DFT results

formula & symmetry & system & experiment & theory & remark & result \\
\hline
Zn$_{20.2}$In$_{11.4}$Si$_{6.6}$Mg$_{5.7}$O$_{56.1}$ glass & - & - & - & r²SCAN+rVV10 & a learned potential made the glass & density 5.18 g/cm³ \\
Cu2 Hf5 Mo1 & I4/mmm, no. 139 & - & - & r2SCAN & - & density 12.55 g/cm³; mean distance to the nearest neighbour 2.837 Å; lattice constant a 4.556 Å; lattice constant c 14.22 Å; mean distance from the Hf site to its 14 nearest neighbours 3.087 Å \\
Ga2 Mn9 Si1 Ti6 & C222$_{1}$, no. 20 & - & - & r2SCAN & - & density 6.04 g/cm³; cohesive energy 4.03 eV/atom; states at Fermi level 0.55 per eV per atom \\
Ca1 La1 Sn2 & Pmmn, no. 59 & - & - & r2SCAN & - & density 5.51 g/cm³; energy above competing phases 22 meV/atom; cohesive energy 3.97 eV/atom; states at Fermi level 0.53 per eV per atom \\
NiPd3Si4 & P21/m & - & - & r2SCAN & - & density 7.22 g/cm³; energy above competing phases 37 meV/atom; cohesive energy 4.93 eV/atom; states at Fermi level 0.26 per eV per atom \\
SrSiO3 & Pm-3m & - & SrSiO3 (hexagonal SrSiO3): density = 3.65 g/cm³ (single crystal) & r2SCAN & - & density 5.55 g/cm³; cohesive energy 5.99 eV/atom \\
KNaNdTaO5 & P4/nmm & - & - & HSE06 & - & density 5.67 g/cm³; energy above competing phases -23 meV/atom \\
Ti$_{22.2}$Nb$_{9.5}$O$_{68.3}$ glass & - & - & - & r²SCAN+rVV10 & a learned potential made the glass & density 4.046 g/cm³; Young's modulus 99.9 GPa; mean coordination of the cations 5.55; mean bond length 1.943 Å; formation energy -3.13 eV/atom \\
amorphous Sb35Se35Te30 & - & - & - & r²SCAN+rVV10 & a learned potential made the glass & density 5.49 g/cm³ \\
Hf1 S8 Ti1 Zr2 & C222, no. 21 & - & - & HSE06 & - & density 3.997 g/cm³; mean distance to the nearest neighbour 2.456 Å; lattice constant a 7.040 Å; lattice constant b 11.14 Å; lattice constant c 7.045 Å; mean distance from S to its 3 nearest neighbours 2.501 Å \\
Si$_{23.4}$Al$_{9.2}$Ca$_{5.8}$O$_{51.7}$N$_{9.9}$ glass & - & - & - & r²SCAN+rVV10 & a learned potential made the glass & density 2.64 g/cm³ \\
Mn3 O24 P6 V1 & R3, no. 146 & - & - & r²SCAN+U & - & density 3.19 g/cm³ \\
amorphous Hf59Si26Sc15 oxynitride with 43% N & - & - & - & r²SCAN+rVV10 & a learned potential made the glass & density 7.378 g/cm³; Young's modulus 150.812 GPa; mean coordination of the cations 5.394; mean bond length 2.049 Å; formation energy -2.653 eV/atom \\
amorphous Ge5S50Te45 & - & - & - & r²SCAN+rVV10 & a learned potential made the glass & density 4.18 g/cm³ \\
Si$_{27.8}$Mg$_{11.9}$O$_{45.8}$N$_{14.5}$ glass & - & - & - & a learned potential & - & density 2.641 g/cm³; number density 79.283 atoms/nm³; mean coordination of the cations 4.210 \\
ordered Ga$_{0.75}$Al$_{0.25}$N & P3m1, no. 156 & - & - & r2SCAN & - & density 5.45 g/cm³; energy above competing phases 5 meV/atom; cohesive energy 4.80 eV/atom \\
Fe1 P6 Pt1 & P2/c, no. 13 & - & - & r2SCAN & - & density 6.08 g/cm³; energy above competing phases 135 meV/atom; cohesive energy 4.22 eV/atom \\
B2 Cu1 O6 Sr2 & P2$_{1}$/c, no. 14 & - & - & r2SCAN & - & density 4.36 g/cm³; energy above competing phases -4 meV/atom; cohesive energy 5.98 eV/atom \\
Cd$_{x}$Mn$_{1-x}$Se (x = 0.25) & P6$_{3}$mc, no. 186 & random substitutional alloy & - & r²SCAN+rVV10 & - & density 4.82 g/cm³; volume above Vegard's law 0.1 % \\
Ca1 Cu1 Ge3 & Cmmm, no. 65 & - & - & r2SCAN & - & density 5.57 g/cm³; cohesive energy 3.83 eV/atom; states at Fermi level 0.28 per eV per atom \\
Ga1 N3 Ti4 & P6$_{3}$/mmc, no. 194 & - & - & r2SCAN & - & density 5.64 g/cm³; energy above competing phases -19 meV/atom; cohesive energy 6.14 eV/atom; states at Fermi level 0.18 per eV per atom \\
Cd1 Li1 Na1 O2 & P3m1, no. 156 & - & - & r2SCAN & - & density 4.69 g/cm³; energy above competing phases 20 meV/atom; cohesive energy 3.38 eV/atom \\
In1 Na1 Sn2 & P2$_{1}$2$_{1}$2$_{1}$, no. 19 & - & - & r2SCAN & - & density 5.19 g/cm³; energy above competing phases 2 meV/atom; cohesive energy 2.71 eV/atom \\
tetragonal yttrium sulfofluoride & - & - & density = 4.79 g/cm³ (tetragonal PbFCl type, X-ray density) & r²SCAN+rVV10 & - & density 4.83 g/cm³; energy above competing phases -36 meV/atom; cohesive energy 6.17 eV/atom \\
As2 Na1 O7 Sc1 & C2, no. 5 & - & - & r2SCAN & - & density 3.81 g/cm³ \\
Hf1 Pd4 Zn1 & F$\bar{4}$3m, no. 216 & - & - & PBEsol & - & density 11.61 g/cm³; mean distance to the nearest neighbour 2.712 Å; lattice constant a 7.262 Å; mean distance from the Pd site to its 6 nearest neighbours 2.568 Å \\
Ba6 Lu6 O42 Rb8 Sn1 Te7 & R$\bar{3}$, no. 148 & - & - & r2SCAN & - & density 7.09 g/cm³; cohesive energy 4.98 eV/atom \\
Al2 As3 Ga3 P2 & Cm, no. 8 & - & - & r2SCAN & - & density 4.192 g/cm³; mean distance to the nearest neighbour 2.398 Å; lattice constant a 20.53 Å; lattice constant b 3.951 Å; lattice constant c 5.579 Å; β of the conventional cell 105.8 ° \\
Fe9Co7 & Pm-3m & - & - & r2SCAN & - & density 8.30 g/cm³ \\
O7 Ru2 V1 & P4$_{2}$/mmc, no. 131 & - & - & r²SCAN+rVV10 & - & density 5.14 g/cm³; energy above competing phases 140 meV/atom; cohesive energy 5.31 eV/atom; states at Fermi level 0.35 per eV per atom \\
amorphous Ge15Te85 & - & - & - & r²SCAN+rVV10 & a learned potential made the glass & density 5.55 g/cm³ \\
Au1 In1 Mo1 S4 & P2, no. 3 & - & - & r²SCAN+rVV10 & - & density 5.38 g/cm³; energy above competing phases 81 meV/atom; cohesive energy 4.17 eV/atom \\